| Crystal | Symmetry | Case | Method | Result |
|---|---|---|---|---|
| Y3PtAl3 | C2/m | - | r2SCAN | plasma frequency ωp 2.59 eV; rms band velocity at the Fermi level 3.31 ×10⁵ m/s; figure of merit ρ0λ 26.3 ×10⁻¹⁶ Ω m²; ωp,min 1.68 eV; maximum Drude plasma frequency 3.46 eV; best-axis ρλ 15.3 ×10⁻¹⁶ Ω m² |
| Pt2Ag3Au3 | Immm | - | r2SCAN | L* (CIELAB colour) 82; CIELAB a* 2; colour coordinate b* 4; C*ab 5 |
| Na3NpTi2Te6 | C2/m | - | r²SCAN+rVV10 | magnetic moment per atom 0.50 μ_B/atom |
| Nb4RuAlC2 | P-6m2 | - | PBEsol | min. optical phonon freq. at Γ (imag. as negative) 69.00 cm⁻¹ |
| Hf2ZrTiN4 | P2/m | - | r2SCAN | density of states at the Fermi level 0.35 per eV per atom |
| Ca3Sb2S4Te2 | R-3m | As at the S position (next to 3 Ca and 3 Sb), substituted fraction x = 1/16 | DD-r²SCANH | calculated largest eigenvalue gap in the neighborhood of the Fermi level 1.204 eV; calculated ε(lowest unoccupied) − ε(highest occupied) 0.358 eV; total spin magnetic moment of the cell 1 Bohr magnetons; largest local magnetic moment (spin contribution) 0.215 Bohr magnetons |
| Ru9Zn7Sb8 | Fm-3m | - | r2SCAN | Fermi-level DOS projected onto Ru 4d orbitals (per eV per Ru atom) 0.84; Fermi-level DOS projected onto Zn 3d orbitals (per eV per Zn atom) 0.019; Fermi-level DOS projected onto Sb 5s orbitals (per eV per Sb atom) 0.016; Fermi-level DOS projected onto Sb 5p orbitals (per eV per Sb atom) 0.067 |
| Sr3Al2P4 | Pnnm | at T = 300 K | r²SCAN+rVV10 | cubic anharmonic force as a percentage of the harmonic force at classical thermal displacements 18; Γ_4ph as a percentage of Γ_total for heat-carrying phonons 4; percentage of lattice thermal conductivity from wave-like tunnelling 3 |
| WMo2Se4Te2 | P3m1 | +3.6% uniaxial strain along [11-20], other dimensions held | HSE06+D3 | calculated direct band gap 0.859 eV; directionally averaged hole effective mass (harmonic mean) 0.686 m_e; E_strained − E_unstrained 14.23 meV/atom; σ_uniaxial (tensile > 0) 5.529 GPa |
| Ca3N2 | C2/m | n-type carriers | HSE06 + spin-orbit coupling | thermopower at 900 K for a doping level of 1e+18 cm⁻³ -486 uV/K; thermopower at 900 K for a doping level of 1e+19 cm⁻³ -292 uV/K |
| PdSiF6 | R-3 | - | r2SCAN | bulk modulus B0 40 GPa |
| La3Pd4Sn6 | Pnma | - | r2SCAN | Bader partial charge averaged over La sites 1.53 e; Bader partial charge averaged over Pd sites -1.01 e; Bader partial charge averaged over Sn sites -0.09 e |